Simulation summary

compound & symmetry & theory & Fermi-level DOS including spin-orbit effects [per eV per atom] \\
\hline
orthorhombic lanthanum platinum germanide La$_2$Pt$_2$Ge & No. 71 & r2SCAN meta-GGA & 0.30 \\